{"formula": "Im-3m Cr(100) on Fm-3m VN(100)", "xc": "r2SCAN+rVV10", "shortest distance across the interface [Å]": 1.95, "work function of Cr minus that of VN [eV]": 0.02}
{"formula": "PrMg (110) on top of 4H SiC (112̄0)", "xc": "r2SCAN+rVV10", "shortest distance across the interface [Å]": 2.23, "interfacial dipole energy [eV]": -1.73}
{"formula": "ZrN (100) on top of FeF₂ (001)", "xc": "r2SCAN+rVV10", "shortest distance across the interface [Å]": 2.03, "interfacial dipole energy [eV]": -1.46}
{"formula": "P6/mmm MgB2(0001) on Pmn21 Cu2HgSiS4(010)", "xc": "r2SCAN+rVV10", "shortest distance across the interface [Å]": 2.50, "interfacial dipole energy [eV]": -0.28}
{"formula": "Pt₃Si (101̄) on top of Mg₂NF (101)", "xc": "r2SCAN+rVV10", "shortest distance across the interface [Å]": 1.72, "interfacial dipole energy [eV]": 2.36}
{"formula": "Fm-3m LaMg3(111) on Fm-3m Na2O(111)", "xc": "r2SCAN+rVV10", "shortest distance across the interface [Å]": 2.22, "interfacial dipole energy [eV]": 1.92}
{"formula": "TaN (101̄0) [P6̄2m] on top of WSe₂ (0001)", "xc": "r2SCAN+rVV10", "shortest distance across the interface [Å]": 2.76}
{"formula": "TiSi₂ (001) [Fddd] on top of Ba₄Ta₂O₉ (0001)", "xc": "r2SCAN+rVV10", "shortest distance across the interface [Å]": 3.38, "interfacial dipole energy [eV]": 0.48}
{"formula": "Al (100) on top of Bi₁₂GeO₂₀ (100)", "xc": "r2SCAN+rVV10", "shortest distance across the interface [Å]": 1.71, "interfacial dipole energy [eV]": 0.632}
{"formula": "MnIr (110) on top of NbP (001)", "xc": "r2SCAN+rVV10", "shortest distance across the interface [Å]": 2.41}
{"formula": "Im-3m Ta(100) on P43212 ZnP2(001)", "xc": "r2SCAN+rVV10", "shortest distance across the interface [Å]": 2.40, "interfacial dipole energy [eV]": 0.02}
{"formula": "Ni (100) on top of Sr₃SiO (010)", "xc": "r2SCAN+rVV10", "shortest distance across the interface [Å]": 2.00, "interfacial dipole energy [eV]": 2.42}
{"formula": "Co₂FeAl (110) on top of Cu₂S (100)", "xc": "r2SCAN+rVV10", "shortest distance across the interface [Å]": 2.15, "interfacial dipole energy [eV]": -0.42}
{"formula": "Fm-3m Al(111) on R-3m Bi2Te3(0001)", "xc": "r2SCAN+rVV10", "shortest distance across the interface [Å]": 2.86}
{"formula": "Fm-3m Ir(110) on P-31m BaSb2O6(10-11)", "xc": "r2SCAN+rVV10", "shortest distance across the interface [Å]": 1.96, "interfacial dipole energy [eV]": 0.46}
{"formula": "R-3m SrCN2(01-12) on I4mm Pb2ZrTiO6(100) [perovskite (110)], fit 2", "xc": "r2SCAN+rVV10", "shortest distance across the interface [Å]": 2.29}
{"formula": "ZnGa₂O₄ (100) on top of AuI (001)", "xc": "r2SCAN+rVV10", "shortest distance across the interface [Å]": 3.12}
{"formula": "AuSn (0001) on top of SiO₂ (110) [I4̄2d]", "xc": "r2SCAN+rVV10", "shortest distance across the interface [Å]": 2.08}
{"formula": "Fm-3m PbS(100) on Fd-3m Si(100)", "xc": "r2SCAN+rVV10", "shortest distance across the interface [Å]": 2.12}
{"formula": "Pd₅B₂ (201) on top of TlSbTe₂ (0001)", "xc": "r2SCAN+rVV10", "shortest distance across the interface [Å]": 2.61, "interfacial dipole energy [eV]": 1.06}
{"formula": "P21/c Pd7Se2(100) on Fm-3m Li2O(111)", "xc": "r2SCAN+rVV10", "shortest distance across the interface [Å]": 2.23, "interfacial dipole energy [eV]": 1.88}
{"formula": "Si₃Ge (110) [diamond structure (100)] on top of InGaO₃ (0001)", "xc": "r2SCAN+rVV10", "shortest distance across the interface [Å]": 1.60, "interfacial dipole energy [eV]": 0.606}
{"formula": "Ir (100) on top of hexagonal GaN (112̄0)", "xc": "r2SCAN+rVV10", "shortest distance across the interface [Å]": 2.12, "interfacial dipole energy [eV]": 0.84}
{"formula": "Fm-3m Cu(110) on P-1 In4Sn3O12(001)", "xc": "r2SCAN+rVV10", "shortest distance across the interface [Å]": 1.93, "interfacial dipole energy [eV]": -0.900}